Computed values

r2SCAN+rVV10 gives Na(110) bonded to KTaO3(110) (cubic perovskite structure) (remark: this method failed a lab check: a work of adhesion's change between two substrates) a work of separation of 0.87 J m⁻², a Wad (capped at 2γ_metal) of 0.53 J m⁻² and a contact angle θ of 0 deg.
r2SCAN with HSE06 band edges gives a lithium-for-calcium substitution in CaO6Sc2Ti [R3] an E_ZPL (electron capture, initial charge 0) of 4.19 eV, a reorganization energy for electron capture by the q = 0 defect of 1.30 eV, a mean phonon energy of the q → q − 1 electron-capture transition with q = 0 of 57 meV, a Huang–Rhys factor (lower bound) for electron capture in the 0 charge state of 22.7, a classical ΔEb for nonradiative electron capture at charge 0 of 1.61 eV and a vertical emission energy for radiative electron capture by the 0 state of 2.89 eV.
r²SCAN gives the (001) surface of BaSrRu2Ge2 [P4mm] (ending in Sr over Ge) a work function Φ of 2.34 eV.
r2SCAN with hybrid band edges predicts that amorphous Ge0.9Hf0.1O2 on GaN (remark: a learned potential made the glass; this method failed a lab check: barrier for electrons) has an electron injection barrier of 1.203 eV.